Crystal, Space group, Method, Result
NbAl3, Pm-3m, OFR2, conventional cell volume (Z = 1) 62.04 Å³
In3Pd2Gd, "P6/mmm, No. 191", HSE06, conventional cell volume (Z = 1) 128.6 Å³
Ga3AlPAs3, "Pm, No. 6", PBE+D3, conventional cell volume 181.3 Å³; number of formula units Z 1
CoHfGe2, "Pbam, No. 55", PBEsol, conventional cell volume 706.1 Å³; number of atoms in the cell 48
K2LiRhF6, Fm-3m, r2SCAN, conventional cell volume (Z = 4) 513.8 Å³
Sc3Cu2In, P4/mmm, PET-OMAD-S (machine-learned potential), conventional cell volume 109.5 Å³; number of formula units Z 1; volume per atom 18.25 Å³
Ga2Na2SiGe3O12, "P1, No. 1", PBEsol, conventional cell volume 225.2 Å³; number of formula units Z 1; volume per atom 11.26 Å³
GaAgTi4C2, "P-6m2, No. 187", r2SCAN, conventional cell volume (Z = 1) 110.9 Å³
zinc-blende BeS, F-43m, PBE, conventional cell volume (Z = 4) 116.1 Å³
defect chalcopyrite cadmium gallium telluride, -, r2SCANh, conventional cell volume 457.2 Å³; number of formula units Z 2; volume per atom 32.66 Å³
lithium gallium disulfide, "I-42d, No. 122", r2SCAN+rVV10, conventional cell volume (16 atoms) 315.5 Å³; volume per atom 19.72 Å³
MnZn3S4, "P3m1, No. 156", r2SCAN+rVV10, conventional cell volume 158.4 Å³; number of atoms in the cell 8
zinc-blende magnesium monosulfide, -, AM05, conventional cell volume 181.9 Å³; number of formula units Z 4
In2AlN3, I-4m2, MACE-MPA-0+D3(BJ) (machine-learned potential), conventional cell volume 163.8 Å³; number of atoms in the cell 12; volume per atom 13.65 Å³
InZnY2, "P4/mmm, No. 123", r2SCAN, conventional cell volume 98.05 Å³; number of formula units Z 1
SnGaTi6, "Pmm2, No. 25", PET-OMAD-S (machine-learned potential), conventional cell volume 132.8 Å³; number of atoms in the cell 8